YPd12In3 [P4/mmm] by r2SCAN => interband imaginary permittivity ε″ at 3 eV 12, interband imaginary permittivity ε″ at 5 eV 6.2